Formula & Space group & System & Functional & Remark & Maximum PF/τ at 300 K [×10¹⁰ W/(m K² s)] & Maximum PF/τ at 600 K [×10¹⁰ W/(m K² s)] & Maximum PF/τ at 900 K [×10¹⁰ W/(m K² s)] \\
\hline
CaZnSi & P63/mmc & holes & HSE06 + SOC & - & 2.5 & 7.7 & 14 \\
tetragonal Ag$_4$TeO$_5$ & I4/m & electrons in the conduction band & r2SCAN + SOC & The undoped crystal's own electrons and holes change the coefficient by 10 μV/K or more up to 10¹⁹ per cm³ at 300 K, up to 10¹⁹ at 600 K and up to 10²⁰ at 900 K, and the second set's often at heavier doping and lower temperature too. Those values hang on the gap, and on giving electrons and holes the same relaxation time. r2SCAN usually makes a gap too narrow. HSE06 gives these bands a gap of 0.86 eV & 2.7 & 7.2 & 14 \\